Calculated properties

[r²SCAN] orthorhombic B4O7Pb (Pmn2_1): ferroelectric switching barrier (upper bound) = 198 meV/atom, polar double-well depth (upper bound) = 94.7 meV/atom, upper bound on the theoretical polarization switching field = 84.5 MV/cm, excess energy of the non-polar reference phase over the polar crystal = 94.7 meV/atom
[r²SCAN] triclinic BaN4O4Si4Sr (P1): ferroelectric switching barrier (upper bound) = 383 meV/atom, polar double-well depth (upper bound) = 82.1 meV/atom, upper bound on the theoretical polarization switching field = 207 MV/cm, excess energy of the non-polar reference phase over the polar crystal = 82.1 meV/atom
[r²SCAN] orthorhombic C2CaO6Sr (Pmc2_1): ferroelectric switching barrier (upper bound) = 85.3 meV/atom, polar double-well depth (upper bound) = 85.3 meV/atom, upper bound on the theoretical polarization switching field = 75.9 MV/cm, excess energy of the non-polar reference phase over the polar crystal = 85.3 meV/atom
[r²SCAN] triclinic Sr2B5O9(OH)·H2O (P1): ferroelectric switching barrier (upper bound) = 399 meV/atom, polar double-well depth (upper bound) = 147 meV/atom, upper bound on the theoretical polarization switching field = 673 MV/cm, excess energy of the non-polar reference phase over the polar crystal = 147 meV/atom
[r2SCAN+U] triclinic B4Ni3O10Zn (P1): ferroelectric switching barrier (upper bound) = 183 meV/atom, polar double-well depth (upper bound) = 183 meV/atom, upper bound on the theoretical polarization switching field = 99.0 MV/cm, excess energy of the non-polar reference phase over the polar crystal = 183 meV/atom
[r²SCAN] hexagonal La4MnOS6 (P6_3mc): ferroelectric switching barrier (upper bound) = 149 meV/atom, polar double-well depth (upper bound) = 149 meV/atom, upper bound on the theoretical polarization switching field = 108 MV/cm, excess energy of the non-polar reference phase over the polar crystal = 149 meV/atom
[r2SCAN+rVV10] La3InS6 (Cmc21): ferroelectric switching barrier (upper bound) = 187 meV/atom, polar double-well depth (upper bound) = 187 meV/atom, upper bound on the theoretical polarization switching field = 129 MV/cm, excess energy of the non-polar reference phase over the polar crystal = 187 meV/atom
[r²SCAN] orthorhombic Al4BaO7 (Pmn2_1): ferroelectric switching barrier (upper bound) = 73.7 meV/atom, polar double-well depth (upper bound) = 34.7 meV/atom, upper bound on the theoretical polarization switching field = 36.2 MV/cm, excess energy of the non-polar reference phase over the polar crystal = 34.7 meV/atom
[r²SCAN] tetragonal GaO4Sb (I4_1md): ferroelectric switching barrier (upper bound) = 363 meV/atom, polar double-well depth (upper bound) = 233 meV/atom, upper bound on the theoretical polarization switching field = 133 MV/cm, excess energy of the non-polar reference phase over the polar crystal = 233 meV/atom
[r2SCAN+rVV10] monoclinic Se5Te (C2): ferroelectric switching barrier (upper bound) = 58.0 meV/atom, polar double-well depth (upper bound) = 58.0 meV/atom, upper bound on the theoretical polarization switching field = 7.8 MV/cm, excess energy of the non-polar reference phase over the polar crystal = 58.0 meV/atom